Task: estimate the r²SCAN+U result for LiMo₂P₃O₁₂ in C2.
Answer: total magnetic moment per formula unit 0.00 μB

Task: estimate the DFT-HSE06 result for Au₃MnTi₄ in P4/mmm (remark: another spin order may be lower).
Answer: total magnetic moment per formula unit 1.70 μB

Q: What does DFT-r2SCAN give for Re₂Ca₂LiCsO₁₀ in Cmcm?
A: The total magnetic moment per formula unit is 0.00 μB.

Q: What does DFT-r2SCAN give for In₆Ni₃La in Pmmn?
A: The total magnetic moment per formula unit is 0.00 μB.

Q: What does r²SCAN+rVV10 give for cubic zirconium(IV) oxide in Fm3̄m?
A: The total magnetic moment per formula unit is 0.00 μB.

Task: estimate the DFT-r2SCAN result for ZnCa₃ in Cmcm.
Answer: total magnetic moment per formula unit 0.29 μB

Q: What does DFT-HSE06 give for MgCdZn2Se4 in I-42m?
A: The total magnetic moment per formula unit is 0.00 μB.

Q: What does DFT-r2SCAN give for IrCaSi in P2₁3?
A: The total magnetic moment per formula unit is 0.00 μB.

Task: estimate the DFT-r2SCAN result for titanium(III) oxyfluoride in P4/mmm (remark: the magnetic order is undecided).
Answer: total magnetic moment per formula unit 0.00 μB

Q: What does PBE0 give for Zr₁₅BiO₃₂ in P1 (remark: the magnetic order is undecided)?
A: The total magnetic moment per formula unit is 1.00 μB.

Q: What does vdW-DF-cx give for Ni₃Rh in Pm3̄m?
A: The total magnetic moment per formula unit is 2.46 μB.

Q: What does DFT-r2SCAN give for CaGeF₆ in R3̄?
A: The total magnetic moment per formula unit is 0.00 μB.

Q: What does DFT-r2SCAN give for RhLa₂Si₃ in P6/mmm?
A: The total magnetic moment per formula unit is 0.00 μB.

Task: estimate the r²SCAN+rVV10 result for LaZnPO in P4/nmm.
Answer: total magnetic moment per formula unit 0.00 μB

Task: estimate the DFT-HSE06 result for ZnMg₃O₄ in Pmma.
Answer: total magnetic moment per formula unit 0.00 μB

Task: estimate the DFT-HSE06 result for LaHfSbO6 in P312.
Answer: total magnetic moment per formula unit 0.00 μB